| Crystal | Symmetry | Theory | Result |
|---|---|---|---|
| MoOS | P4/nmm | PBE+D3(BJ) | unit-cell volume 80.78 Å³; number of atoms in the cell 6 |
| tetragonal Ga₆AgSr | No. 123 | rMS-RPBEl | unit-cell volume (8 atoms) 163.6 Å³ |
| hexagonal SnNi | No. 194 | DFT-r2SCAN | unit-cell volume 67.99 Å³; number of atoms in the cell 4 |
| tetragonal Pb₂ZnBa | No. 139 | MACE-MPA-0 (machine-learned potential) | unit-cell volume (Z = 4) 499.4 Å³; volume per atom 31.21 Å³ |